DFT results

MnHg5Se2Te4 [P3m1, trigonal] by GGA-PBEsol (remark: not the ground state) => total magnetic moment per formula unit 4.93 μB
CrNaO3 [Pnma, orthorhombic] by r2SCAN+U => total magnetic moment per formula unit 0.00 μB
GaZnU [P63/mmc, hexagonal] by HSE (remark: another spin order may be lower) => total magnetic moment per formula unit 2.87 μB
Ni2SrF6 [P-31m, trigonal] by GGA-PBEsol => total magnetic moment per formula unit 4.00 μB
WTaTi2C4 [P2/m, monoclinic] by r²SCAN => total magnetic moment per formula unit 0.00 μB
WCr4C4N [R-3m, rhombohedral] by r²SCAN (remark: another spin order may be lower) => total magnetic moment per formula unit 8.95 μB
VCa2LiN3 [C2/m, monoclinic] by r2SCAN+rVV10 => total magnetic moment per formula unit 0.00 μB
La2BiS [R-3m] by r²SCAN => total magnetic moment per formula unit 0.00 μB